Crystal & Symmetry & Functional & Result \\
\hline
BHgN & Pma2 & r²SCAN+rVV10 & cell volume 196.7 Å³; number of atoms in the cell 12; volume per atom 16.39 Å³ \\
Hg₄Pb₂S₃Se₃ & P1 & PET-OMAD-S (machine-learned potential) & cell volume 347.8 Å³; number of formula units Z 1 \\
IBr3Cl4 & Pm & rVV10 & cell volume 261.0 Å³; number of atoms in the cell 8 \\
SnPSe3 & C2/m & rev-vdW-DF2 & cell volume (20 atoms) 567.1 Å³ \\
Ge₂SbScTe₅ & P3m1 & LDA & cell volume 248.1 Å³; number of formula units Z 1 \\
Al₂C₅Cd₂Ti₉Tl₂ & R3m & r²SCAN & cell volume (hexagonal axes, 60 atoms) 895.8 Å³ \\
In₄Ni & Ccce & PET-OMat-S (machine-learned potential) & cell volume 466.5 Å³; number of atoms in the cell 20; volume per atom 23.32 Å³ \\
MgSc2Au & Fm-3m & PET-OMAD-S (machine-learned potential) & cell volume (16 atoms) 317.0 Å³ \\